r²SCAN+rVV10 with HSE06 band edges predicts that Sb on Se's site in BiSe2 (C2/m) (site 4i at 0.39 0 0.93) (remark: further charges may be stable) has a transition level (+3/−1) above E_v of 0.50 eV and a transition level (+3/−1) below E_c of 0.53 eV.
r2SCAN predicts that the (0001) facet of rhombohedral As₂Ba₃O₈ (#166) has a specific surface energy of 0.51 J m-2.
HSE06 with spin–orbit coupling predicts that p-type carriers in wolframite-type InO₄V (#13) has a Seebeck coefficient at 900 K and a carrier concentration of 1e+18 cm⁻³ of 784 uV/K, a Seebeck coefficient at 900 K and a carrier concentration of 1e+19 cm⁻³ of 586 uV/K, a Seebeck coefficient at 900 K and a carrier concentration of 1e+20 cm⁻³ of 388 uV/K and a Seebeck coefficient at 900 K and a carrier concentration of 1e+21 cm⁻³ of 198 uV/K.
HSE06 gives SrAlGaS4 (I222) (remark: doubtful: two programs disagree under PBEsol) a Ga–neighbour distance averaged over the 4 closest atoms of 2.285 Å.
r²SCAN+rVV10 gives orthorhombic Au₃SbSr (#63) a density of states at the Fermi energy of 0.35 per eV per atom.
r2SCAN gives monoclinic Co₂Ga₂Hf₄In₃ (#10) a heat of formation of -0.39 eV per atom.
r2SCAN predicts that cubic GeRh₂Zn (#225) has an elastic stiffness constant C11 of 293 GPa, an elastic stiffness constant C12 of 166 GPa and an elastic stiffness constant C44 of 68.5 GPa.
r²SCAN+rVV10 gives orthorhombic Cl₉Nb₂Rb₅S₄ (#71) a heat of formation of -1.81 eV per atom.
r²SCAN with spin–orbit coupling predicts that p-type carriers in rhombohedral KPt₂Se₃ (#166) (remark: The undoped crystal's own electrons and holes change the coefficient by 10 μV/K or more up to 10¹⁹ per cm³ at 900 K, and the second set's often at heavier doping and lower temperature too. Those values, of which some even have their sign reversed, hang on the gap, and on giving electrons and holes the same relaxation time. r2SCAN usually makes a gap too narrow. HSE06 gives these bands a gap of 1.44 eV) has a Seebeck coefficient at 300 K and a carrier concentration of 1e+18 cm⁻³ of 601 uV/K, a Seebeck coefficient at 300 K and a carrier concentration of 1e+19 cm⁻³ of 404 uV/K, a Seebeck coefficient at 300 K and a carrier concentration of 1e+20 cm⁻³ of 216 uV/K and a Seebeck coefficient at 300 K and a carrier concentration of 1e+21 cm⁻³ of 73 uV/K.
r2SCAN gives ZnC4O4·2H2O (C2/c) an electron DOS effective mass of 15 m_e, an effective density of states for electrons at T = 300 K of 1.4e+21 cm⁻³, a spacing of the two lowest CBs of 0.00 eV, a hole effective mass m_p* of 7.5 m_e, a valence band DOS mass of 8.0 m_e and a VB effective density of states at 300 K of 5.7e+20 cm⁻³.
r2SCAN predicts that orthorhombic Mg₂Sc (#63) has a R(450 nm) of 57 %, a R(550 nm) of 58 %, a R(633 nm) of 59 % and a R(650 nm) of 59 %.
r²SCAN with spin–orbit coupling predicts that electron carriers in monoclinic Al₂O₇SiSr₂ (#4) has a Seebeck coefficient at 300 K and a carrier concentration of 1e+18 cm⁻³ of -388 uV/K, a Seebeck coefficient at 300 K and a carrier concentration of 1e+19 cm⁻³ of -199 uV/K and a Seebeck coefficient at 300 K and a carrier concentration of 1e+20 cm⁻³ of -61 uV/K.